Within r2SCAN meta-GGA, Ba3(BO3)As (P63/mmc) is found to have a cell volume of 369.0 Å³, a number of formula units Z of 2 and a volume per atom of 23.06 Å³.